Calculated properties

With r2SCAN, we obtain for Tb₂ScSe₃ [P3̄m1, no. 164] (remark: 4f moments left out) a total magnetic moment of 0.00 μB per formula unit.
With r2SCAN, we obtain for CsCoS₂ [Immm, no. 71] (remark: other calculations of this phase find no net moment) a total magnetic moment of 3.78 μB per formula unit.
With r2SCAN, we obtain for Fe6Ir2GaGe3 [I-4m2] a total magnetic moment of 0.00 μB per formula unit.
With r2SCAN+rVV10, we obtain for Pb2SeS [Amm2] a total magnetic moment of 0.00 μB per formula unit.